We ran MACE-MPA-0 (machine-learned potential) on orthorhombic Ba2LaAcO4Br2 in Amm2 (remark: without LO-TO splitting) and found that its maximum zone-center phonon frequency (no LO-TO splitting) is 527 cm^-1.

We ran r2SCAN+D3(BJ) on orthorhombic Ga2SeS in Imm2 (remark: doubtful) and found that its CBM effective mass is 0.48 m0.

When rhombohedral Ti3TaCo4 in R-3m is calculated with DFT (r2SCAN), the ε″ (interband, 3 eV) is 27 and the ε″ (interband, 5 eV) is 11.

When monoclinic AlTeS3 in P21/c is calculated with r2SCAN+rVV10, the centroid of the Al-projected phonon DOS is 328 cm^-1, the centroid of the Te-projected phonon DOS is 108 cm^-1 and the centroid of the S-projected phonon DOS is 230 cm^-1.

We ran PBEsol + SOC on D019 WIr3 and found that its SC gap is 0.025 meV, its London penetration depth λL is 50 nm, its superconducting coherence length is 2900 nm, its electronic specific heat coefficient γ including electron-phonon enhancement is 6.9 mJ/(K² mol of formula units), its spin-summed density of states at the Fermi energy is 0.54 per eV per atom and its unscreened plasma energy ħω_pl is 4.6 eV.

We ran r2SCAN+rVV10 on orthorhombic Sc3Bi2Sb in Immm and found that its scandium 3d density of states at the Fermi energy per eV per scandium atom is 0.22, its bismuth 6s density of states at the Fermi energy per eV per bismuth atom is 0.001, its bismuth 6p density of states at the Fermi energy per eV per bismuth atom is 0.085, its antimony 5s density of states at the Fermi energy per eV per antimony atom is 0.001 and its antimony 5p density of states at the Fermi energy per eV per antimony atom is 0.070.

We ran DFT (r2SCAN) on SrCaPdSi3 in Fmmm and found that its Re εr at 633 nm wavelength is 4.2 and its imaginary permittivity ε″ at 633 nm is 13.

We ran DFT (r2SCAN) on a (01-11)-oriented hexagonal perovskite Ba5Nb4O15 surface (outermost layer BaO2, subsurface O and, on the other side, outermost layer O, subsurface Ba) and found that its surface energy averaged over both terminations is 1.00 J m-2, its filled surface-state position with respect to the VB maximum is 0.68 eV and its isotropic part of the mean tensile surface stress is 1.2 N/m.

When trigonal YInMo2O8 in P-3m1 is calculated with r2SCAN+U, the volume is 19 Å³/atom.

We ran DFT (r2SCAN) on tetragonal Sr2MgPt7P3 in I-4m2 and found that its hyperbolic spectral bandwidth Δ(ħω) is 0.00 eV and its average imaginary part of the interband relative permittivity (800–2500 nm) is 42.

When an O dopant on a P site in monoclinic LaSiP3 in P21/c (4e site, x = 0.32, y = 0.71, z = 0.74, in the growth limit that most favours the defect) is calculated with r2SCAN with HSE06 band edges (remark: further charges may be stable), the formation energy with the Fermi level at midgap is 1.48 eV.

When C4H6AgN3O3S in P-1 is calculated with r2SCAN+rVV10, the elastic stiffness constant C11 is 31.9 GPa, the elastic stiffness constant C12 is 16.7 GPa, the elastic stiffness constant C13 is 13.4 GPa, the elastic stiffness constant C22 is 26.6 GPa, the elastic stiffness constant C23 is 15.5 GPa and the elastic stiffness constant C33 is 53.0 GPa.

We ran DFT (r2SCAN) on hexagonal V4ZnGaC2 in P-6m2 and found that its vanadium 3d density of states at the Fermi energy per eV per vanadium atom is 0.89, its zinc 3d density of states at the Fermi energy per eV per zinc atom is 0.024, its gallium 4s density of states at the Fermi energy per eV per gallium atom is 0.010, its gallium 4p density of states at the Fermi energy per eV per gallium atom is 0.16 and its carbon 2p density of states at the Fermi energy per eV per carbon atom is 0.042.

We ran DFT (r2SCAN) on monoclinic LaIr2Sn2 in P21/m and found that its CIELAB lightness L* is 75, its CIELAB a* is 4, its CIELAB b* is 4 and its C* value in CIELAB color space is 5.

When triclinic C9H12Cl2NO4P in P-1 is calculated with r2SCAN+rVV10, the EFG Vzz (P) is -8.79 ×10²¹ V/m², the ηQ(P) is 0.49, the EFG Vzz (N) is -4.65 ×10²¹ V/m², the ηQ(N) is 0.06, the modulus of the nitrogen nuclear quadrupole coupling e²Qq/h is 2.30 MHz and the frequency of the uppermost N NQR line is 1.76 MHz.

When orthorhombic CsBaVF6 in Imma is calculated with r2SCAN+U (remark: has imaginary modes), the largest imaginary phonon frequency is -38 cm^-1, the maximum phonon frequency is 590 cm^-1 and the highest LO phonon frequency at Γ is 586 cm^-1.

When tetragonal CuAmOSe in P4/nmm is calculated with hybrid DFT (HSE06), the computed smallest direct band-gap energy Eg,dir is 1.02 eV.

We ran DFT (r2SCAN) on orthorhombic SiO2 in Ima2 and found that its EFG Vzz (Si) is 0.61 ×10²¹ V/m² and its ηQ(Si) is 0.55.

When trigonal RhPd2Sb6 in P-31m is calculated with DFT (r2SCAN), the EFG Vzz (Sb) is 12.2 ×10²¹ V/m², the ηQ(Sb) is 0.45, the modulus of the antimony nuclear quadrupole coupling e²Qq/h is 160 MHz and the frequency of the uppermost Sb NQR line is 46.3 MHz.

When As on Al's site in amorphous Al2SiO5 (mean over sites) is calculated with hybrid DFT (HSE06) (remark: this method missed its lab check; a learned potential made the glass; HSE06 spreads holes too much in silica), the vertical level position in the gap measured from EV, charge change +2 to +1 is 4.73 eV, the E_CBM − ε_vert(+2→+1) is 1.01 eV, the vertical level position in the gap measured from EV, charge change +1 to 0 is 3.77 eV, the E_CBM − ε_vert(+1→0) is 1.97 eV, the vertical level position in the gap measured from EV, charge change 0 to +1 is 0.17 eV and the E_CBM − ε_vert(0→+1) is 5.63 eV.

We ran DFT (r2SCAN) on triclinic Li2CuMgF6 in P1 and found that its CBM effective mass is 28.00 m0.

When tetragonal SrAu2Sn2 in P4/nmm is calculated with DFT (r2SCAN), the n(Au 5d) per atom summed over filled states is 9.7, the band center ε_5d − EF of occupied Au states is -4.98 eV, the n(Sn 5s) per atom summed over filled states is 1.6, the band center ε_5s − EF of occupied Sn states is -7.40 eV, the n(Sn 5p) per atom summed over filled states is 3.1 and the band center ε_5p − EF of occupied Sn states is -3.03 eV.

We ran DFT (r2SCAN) on cubic La4MgIn12 in Im-3m and found that its EFG Vzz (La) is 4.79 ×10²¹ V/m², its ηQ(La) is 0.00, its modulus of the lanthanum nuclear quadrupole coupling e²Qq/h is 23.8 MHz, its frequency of the uppermost La NQR line is 5.11 MHz and its EFG Vzz (Mg) is 0.00 ×10²¹ V/m².

We ran DFT (r2SCAN) on tetragonal W2RuIr9 in P4/mmm and found that its bulk modulus is 356 GPa.

We ran r2SCAN+rVV10 shifted to the HSE06 gap on monoclinic C6H12N2O5 in C2/c and found that its long-wavelength refractive index is 1.58, its electronic part of the relative permittivity (εel) is 2.48, its n(589 nm) is 1.59, its double refraction at long wavelengths is 0.083, its optical birefringence at 589 nm is 0.087 and its Abbe number Vd is 67.

When Rh3PdGa2 in Pmc21 is calculated with DFT (r2SCAN), the EFG Vzz (Pd) is -3.60 ×10²¹ V/m², the ηQ(Pd) is 0.20, the modulus of the palladium nuclear quadrupole coupling e²Qq/h is 57.4 MHz and the frequency of the uppermost Pd NQR line is 17.1 MHz.

When amorphous Si56Ca44 oxynitride with 18% N is calculated with r2SCAN+rVV10 (remark: a learned potential made the glass; this method failed its lab check; its conductivities tend to be low), the κAF(100 K) is 0.463 W m⁻¹ K⁻¹, the κAF(150 K) is 0.631 W m⁻¹ K⁻¹, the κAF(200 K) is 0.739 W m⁻¹ K⁻¹, the κAF(250 K) is 0.812 W m⁻¹ K⁻¹, the κAF(400 K) is 0.936 W m⁻¹ K⁻¹ and the κAF(500 K) is 0.978 W m⁻¹ K⁻¹.

When tetragonal Sr2Ir3CuGe4 in P-4m2 is calculated with DFT (r2SCAN), the N(EF) with SOC is 0.56 per eV per atom.

When cubic CuFe2Se4 in Fd-3m is calculated with DFT (r2SCAN), the CIELAB lightness L* is 70, the CIELAB a* is 1, the CIELAB b* is 1 and the C* value in CIELAB color space is 1.

When Fr2RbCmF6 in Fm-3m is calculated with hybrid DFT (HSE06), the computed smallest direct band-gap energy Eg,dir is 5.26 eV and the computed band gap including spin-orbit coupling is 4.48 eV.

We ran DFT (r2SCAN) on orthorhombic K2TaNbO6 in Imm2 (+2% (010) biaxial strain, out-of-plane dimension fixed) and found that its lowest zone-centre optic mode frequency (negative when imaginary) is 110.4 cm^-1, its mean clamped-ion dielectric constant is 4.599 and its static refractive index n(0) averaged over directions is 2.144. In experiments on KTa0.5Nb0.5O3 (alloy), the refractive index is 2.275 (film, at 488 nm).

When cubic Rb4TlCu3F12 in Im-3m is calculated with r2SCAN+U, the enthalpy of formation is -2.4 eV per atom.